Compound; Symmetry; Method; Remark; Result
La2Ir4CuP3; P-4m2; r²SCAN; -; "La-5d N(EF) per eV per La atom 0.34; La-4f N(EF) per eV per La atom 0.067; Ir-5d N(EF) per eV per Ir atom 0.31; Cu-3d N(EF) per eV per Cu atom 0.14; P-3p N(EF) per eV per P atom 0.17"
monoclinic Ba₄AsSbBr₂; P2/m; GGA-PBEsol; -; volume per atom 38.9 Å^3/atom
Cs2NbSBr5; I4mm; r2SCAN+rVV10; -; average electron effective mass 1.70 m0
VB₂/β-Ga₂O₃ (010) Schottky contact; -; r2SCAN with HSE06 band edges; this method failed its lab check; "n-type Schottky barrier 0.44 eV; p-type Schottky barrier 3.74 eV"
orthorhombic ordered Ga₀.₅Al₀.₅N; Pmc2₁; r²SCAN; without LO-TO splitting; highest phonon wavenumber at q = 0 (without LO–TO splitting) 732 1/cm
tetragonal NaLuMo₂O₈; I4̄; r²SCAN; -; formation energy from the elements -2.60 eV/atom
hexagonal HfPdAs; P6̄2m; r²SCAN; -; "electric field gradient Vzz at Hf -10.6 ×10²¹ V/m²; (Vxx − Vyy)/Vzz at the Hf site 0.01; absolute value of eQV_zz/h at the hafnium nucleus 863 MHz; highest nuclear quadrupole resonance frequency of hafnium 185 MHz"
monoclinic Fe₅Co₂Al₇; C2/m; r²SCAN; -; total magnetic moment per atom 0.63 Bohr magnetons per atom